Computed values

With r2SCAN, we obtain for Cu1 I3 Na1 O9 (#2) a Curie transition temperature of 1.3 K, a mean-field ordering temperature of 2.9 K, a Curie-Weiss temperature θ_CW of -2.4 K and a width of the magnon spectrum of 1.9 meV.

Calculations on Co2 Sc5 Te1 (#140) with r2SCAN yield a Curie transition temperature of 105 K, a mean-field ordering temperature of 144 K, a Curie-Weiss temperature θ_CW of 144 K and a width of the magnon spectrum of 269 meV.

With r2SCAN, we obtain for ScCr2Al4 (I4/mmm) a Curie transition temperature of 1010 K, a mean-field ordering temperature of 1840 K, a Curie-Weiss temperature θ_CW of -992 K and a width of the magnon spectrum of 439 meV.

Calculations on MnTiMoO6 (P42nm) with r2SCAN yield a Curie transition temperature of 335 K, a mean-field ordering temperature of 561 K, a Curie-Weiss temperature θ_CW of 102 K, a width of the magnon spectrum of 506 meV, a spin-wave stiffness of 157 meV Å² and a micromagnetic exchange stiffness of 3.3 pJ/m.

Calculations on Y3Zn3Si (Imm2) with r2SCAN yield a Curie transition temperature of 122 K, a mean-field ordering temperature of 175 K, a Curie-Weiss temperature θ_CW of 173 K and a width of the magnon spectrum of 319 meV.

With r2SCAN, we obtain for Ag3 Cl12 K1 Li4 (#204) a Curie transition temperature of 6.9 K, a mean-field ordering temperature of 8.0 K, a Curie-Weiss temperature θ_CW of 8.0 K and a width of the magnon spectrum of 7.9 meV.

Calculations on Cr1 Fe1 Zr1 (#12) with r2SCAN yield a Curie transition temperature of 806 K, a mean-field ordering temperature of 1450 K and a width of the magnon spectrum of 625 meV.

With r2SCAN, we obtain for Mn3 V2 W1 (#123) (remark: may be wrong, to judge by measurements) a Curie transition temperature of 2180 K, a mean-field ordering temperature of 3210 K, a Curie-Weiss temperature θ_CW of -5450 K and a width of the magnon spectrum of 928 meV.

Calculations on Al3 Sc5 Sr1 (#193) with r2SCAN yield a Curie transition temperature of 70 K, a mean-field ordering temperature of 120 K, a Curie-Weiss temperature θ_CW of 120 K and a width of the magnon spectrum of 177 meV.